Simulation summary

## BaP₂ (#12)
r²SCAN+rVV10 results
energy above hull: 134 meV/atom
cohesive energy: 3.99 eV/atom
density: 3.46 g/cm³

## NaUO2F2 (P21/c)
r²SCAN+U results
energy above hull: 7 meV/atom
density: 6.06 g/cm³

## Fe₃P₆O₂₀ (#20)
r²SCAN+U results
energy above hull: 47 meV/atom
density: 2.72 g/cm³

## Rb2LiGa3F12 (R-3m)
r2SCAN results
energy above hull: 8 meV/atom
cohesive energy: 4.25 eV/atom
density: 3.95 g/cm³

## CsRb₂LaF₆ (#12)
r2SCAN results
energy above hull: 61 meV/atom
cohesive energy: 4.63 eV/atom
density: 3.81 g/cm³

## Na₂PdF₆ (#150)
r2SCAN results
energy above hull: 0.0 meV/atom
cohesive energy: 3.54 eV/atom
density: 3.52 g/cm³

## CsRbTe₅ (#8)
r²SCAN+rVV10 results
energy above hull: 4 meV/atom
cohesive energy: 2.68 eV/atom
density: 5.03 g/cm³
formation energy with spin-orbit coupling: -0.657 eV/atom

## Ra₂NCl (#166)
r²SCAN+rVV10 results
energy above hull: 0.0 meV/atom
cohesive energy: 3.83 eV/atom
density: 6.95 g/cm³
formation energy with spin-orbit coupling: -1.468 eV/atom

## TlPb2SbO6 (C2/c)
r2SCAN results
energy above hull: 58 meV/atom
cohesive energy: 3.97 eV/atom
density: 9.68 g/cm³
formation energy with spin-orbit coupling: -1.163 eV/atom

## Rb₂TcBr₄F₂ (#12)
r²SCAN+rVV10 results
energy above hull: 47 meV/atom
cohesive energy: 3.58 eV/atom
density: 4.15 g/cm³

## LiAgZn₂F₈ (#65)
r2SCAN results
energy above hull: 54 meV/atom
cohesive energy: 3.39 eV/atom
density: 4.45 g/cm³

## Ca₂CdSbP (#36)
r²SCAN+rVV10 results
energy above hull: 16 meV/atom
cohesive energy: 3.43 eV/atom
density: 4.42 g/cm³
formation energy with spin-orbit coupling: -1.009 eV/atom